| crystal | symmetry | method | remark | magnetic moment [μB per atom] |
|---|---|---|---|---|
| hexagonal MoP₂ | P6₃/mmc | r2SCAN+rVV10 | - | 0.00 |
| trigonal NaCe₂Br₆ | P-31m | r2SCAN+U | - | 0.33 |
| Ce2SeCl2F2 | R-3m | r2SCAN+rVV10 | - | 0.00 |
| triclinic Ag₈Mg₃Ga₄WF₂₈ | P1 | HSEsol | - | 0.00 |
| orthorhombic RuVO₂F₆ | Amm2 | r2SCAN+rVV10 | - | 0.00 |
| BiIn7Sb2Te6 | P1 | DFT-HSE06 | - | 0.00 |
| orthorhombic Ti₁₂Al₃Ge | Pmmm | DFT-r2SCAN | - | 0.04 |
| Y4Ni3Ge | Pm | DFT-r2SCAN | - | 0.00 |
| orthorhombic Ra₂CrF₆ | Cmce | r2SCAN+U | - | 0.44 |
| RbUOCl4 | C2/m | r2SCAN+rVV10 | - | 0.00 |
| monoclinic AuAsO₄ | C2/c | DFT-r2SCAN | - | 0.00 |
| monoclinic BaMn₈O₁₆ | P2/c | r2SCAN+U | - | 0.00 |
| tetragonal Sr₂Rh₄SbAs₃ | P-4m2 | DFT-r2SCAN | - | 0.07 |
| monoclinic Ra₃Y₂Cu₂PtO₁₀ | C2/m | r2SCAN+U | - | 0.00 |
| tetragonal MgCoGa₂ | I4/mmm | r2SCAN+rVV10 | the magnetic order is undecided | 0.00 |
| tetragonal Mn₄Co₃Ni | I4/mmm | rVV10 | - | 2.12 |